crystal, space group, case, method, remark, "S (900 K, doping 1e+18 cm⁻³) [uV/K]", "S (900 K, doping 1e+19 cm⁻³) [uV/K]", "S (900 K, doping 1e+20 cm⁻³) [uV/K]", "S (900 K, doping 1e+21 cm⁻³) [uV/K]"
AgHgSBr, Pmma, holes, HSE06+SOC, -, 790, 591, 393, 193
Cu2 Hg1 S2 Sn1 Te2, "Fmm2, orthorhombic", electrons as charge carriers, r2SCAN+SOC, "The undoped crystal's own electrons and holes change the coefficient by 10 μV/K or more up to 10¹⁹ per cm³ at 300 K, up to 10²⁰ at 600 K and up to 10²⁰ at 900 K, and the second set's often at heavier doping and lower temperature too. Those values, of which some even have their sign reversed, hang on the overlap, and on giving electrons and holes the same relaxation time. r2SCAN can close a real gap. HSE06 gives these bands a gap of 0.23 eV", -13, -18, -59, -52